Calculated properties

Crystal	Symmetry	Method	Result
magnesium niobium ruthenium selenide MgNb2RuSe6	P2/m	r2SCAN+rVV10	unit-cell volume (Z = 8) 1590 Å³
YNa2SbTe4	P2/m	r2SCAN-L	unit-cell volume 253.3 Å³; number of atoms in the cell 8